First-principles data

Within HSE06's gap, shifted by Allen-Heine-Cardona theory (r2SCAN) and a learned potential's expansion (of a structure that only it relaxed), CdAlSbTe in R3m is found to have a band gap at 300 K, with r2SCAN's phonons of 1.53 eV.